Calculated properties

At the r2SCAN level, Al1 Ga3 N4 [Cm, No. 8] shows a ρ of 5.43 g/cc, a ΔE vs. competing phases of 5 meV/atom and an atomization energy per atom of 4.78 eV per atom. According to r²SCAN+rVV10, Al15 As4 Sb12 Ta1 [R3m, No. 160] has a ρ of 4.40 g/cc, a ΔE vs. competing phases of 117 meV/atom and an atomization energy per atom of 3.66 eV per atom. At the a learned potential level, SiAlMgO$_x$ glass (Si:Al:Mg = 57:23:20) shows a mass density of 2.490 g/cc, an atomic density (N) of 74.514 atoms/nm³ and a mean coordination of the cations of 4.208. At the r²SCAN+rVV10 level, Al-Si-B-O-N glass (cation ratio Al:Si:B = 78:16:6, N/(N+O) = 0.35) (remark: a learned potential made the glass) shows a mass density of 3.026 g/cc, an E of 176.075 GPa, an average cation coordination of 4.257, an avg. bond length of 1.800 Å and a ΔE$_f$ of -2.418 eV per atom. According to r2SCAN, Be6 O8 Si1 [Pnma, No. 62] has a ρ of 3.06 g/cc, a ΔE vs. competing phases of 47 meV/atom and an atomization energy per atom of 6.29 eV per atom. At the r²SCAN+rVV10 level, BiLaHfO$_x$ glass (Bi:La:Hf = 54:26:20) (remark: a learned potential made the glass) shows a mass density of 7.895 g/cc, an E of 59.433 GPa, an average cation coordination of 5.635, an avg. bond length of 2.293 Å and a ΔE$_f$ of -2.464 eV per atom. According to r2SCAN, Pd9 Sb9 Ti7 [P-4n2, No. 118] has a ρ of 7.56 g/cc, a ΔE vs. competing phases of 8 meV/atom, an atomization energy per atom of 4.35 eV per atom and an electronic density of states at the Fermi level N(E$_F$) of 0.42 per eV per atom. According to r²SCAN+rVV10, tin magnesium gallium oxide glass (Mg/(Sn+Mg+Ga) = 0.19, Ga/(Sn+Mg+Ga) = 0.05) (remark: a learned potential made the glass) has a mass density of 6.05 g/cc. At the r2SCAN level, ErFeZn2 [P1] shows a ρ of 8.42 g/cc, a ΔE vs. competing phases of 51 meV/atom and an electronic density of states at the Fermi level N(E$_F$) of 0.54 per eV per atom. According to r²SCAN+rVV10, TiPbNbSiO$_x$ glass (Ti:Pb:Nb:Si = 33:28:20:19) (remark: a learned potential made the glass) has a mass density of 5.023 g/cc, an E of 55.626 GPa, an average cation coordination of 5.164, an avg. bond length of 2.063 Å and a ΔE$_f$ of -2.733 eV per atom. At the r2SCAN level, In3 Na3 O8 Pt1 [R-3m, No. 166] shows a ρ of 6.30 g/cc, a ΔE vs. competing phases of 1 meV/atom and an atomization energy per atom of 4.25 eV per atom. According to r2SCAN, glassy Fe–Al–B (68 at.% Fe, 5 at.% Al and 27 at.% B) (remark: a learned potential made the glass) has a mass density of 6.90 g/cc.